Ba3Cu26O16 [R32] / r²SCAN+U / conventional cell volume (hexagonal axes) 2024 Å³ / number of atoms in the cell 135
NaCaLuF6 [Imm2] / DFT-r2SCAN / cell volume V (18 atoms) 233.1 Å³ / volume per atom 12.95 Å³
La3BeTiS7 [P63] / DFT-r2SCAN / volume of the conventional unit cell 539.0 Å³ / number of formula units Z 2
titanium(IV) oxide (TiO2) [P6222] / DFT-PBEsol / unit-cell volume 176.7 Å³ / number of formula units Z 3 / volume per atom 19.63 Å³
LaInS2 [R-3m] / DFT-HSE06 / cell volume (hexagonal axes) 348.6 Å³ / number of atoms in the cell 12
TiTaW2N4 [P3m1] / PET-OMAD-S (machine-learned potential) / cell volume (8 atoms) 95.53 Å³
AsSCl [P63mc] / DFT (LDA) / unit cell volume (Z = 2) 126.9 Å³
Y3Cu4Ge4 [Immm] / DFT-r2SCAN / conventional cell volume (22 atoms) 384.8 Å³
rubidium tetratitanate (Rb2Ti4O9) [C2/m] / r²SCAN+rVV10 / cell volume V (60 atoms) 823.8 Å³
strontium fluorotitanate (SrTiF6) [R-3m] / DFT-PBEsol / volume of the unit cell (hexagonal axes, 24 atoms) 308.4 Å³
NaSr4Ta3O12 [Im-3m] / DFT-PBEsol / cell volume 531.4 Å³ / number of formula units Z 2
Ba8Sr7Hg(O2)16 [P1] / DFT-r2SCAN / unit cell volume (48 atoms) 758.4 Å³